DFT results

Task: estimate the DFT (PBE) result for monoclinic VHf3O8 in Cm (remark: another spin order may be lower).
Answer: net magnetic moment 1.00 μB/formula unit

Q: What does DFT (r2SCAN) give for monoclinic Cu3Mo2O10H2 in P2_1/c?
A: The net magnetic moment is 1.00 μB per formula unit.

Q: What does r2SCAN+rVV10 give for rhombohedral CrCl3 in R-3c?
A: The total magnetic moment is 3.0 μB/formula unit.

Task: estimate the DFT (PBEsol) result for tetragonal AlIrCoTi in P4_222 (remark: another spin order may be lower).
Answer: net moment per formula unit 0.94 μB

Q: What does r2SCAN+U give for cubic MnNiF6 in Pn-3?
A: The magnetic moment is 5.00 μB per formula unit.

Q: What does DFT (r2SCAN) give for hexagonal GaMn6DyGe5 in P-6m2 (remark: 4f moments left out)?
A: The total magnetic moment is 0.00 μB/formula unit.

Q: What does DFT (r2SCAN) give for CaZnSn2 in R-3m?
A: The total spin moment per formula unit is 0.00 μB.

Task: estimate the r2SCAN+rVV10 result for rhombohedral Au3SbS3 in R3c.
Answer: total spin moment per formula unit 0.00 μB

Task: estimate the r2SCAN+U result for triclinic Co2MnTi3P6O24 in P1.
Answer: total spin moment 0.00 μB per formula unit

Task: estimate the HSE12 result for scheelite GdAsO4 (remark: other calculations of this phase find no net moment).
Answer: net moment m per formula unit 7.00 Bohr magnetons

Q: What does DFT (r2SCAN) give for monoclinic Ru2Ag2O7 in C2/c?
A: The magnetic moment is 0.00 μB per formula unit.

Task: estimate the hybrid DFT (HSE06) result for monoclinic NiCo2Pt6Mg3 in C2/m (remark: doubtful: the cell isn't fully relaxed; another spin order may be lower).
Answer: net magnetic moment 6.62 μB/formula unit

Q: What does DFT (r2SCAN) give for Pb2Gd22O35 in P2/m (remark: the magnetic order is undecided)?
A: The total spin moment is 14.00 μB/formula unit.

Q: What does r2SCANh give for Ba2UMnS2O4 in I4/mmm (remark: another spin order may be lower)?
A: The total spin moment is 5.0 μB/formula unit.

Q: What does DFT (PBEsol) give for monoclinic NiPd2F8 in C2/m (remark: not the ground state; doubtful)?
A: The total spin moment is 2.18 μB/formula unit.

Task: estimate the r2SCAN+D3(BJ) result for VZr2Se5S in Cm (remark: another spin order may be lower).
Answer: total spin moment per formula unit 1.09 μB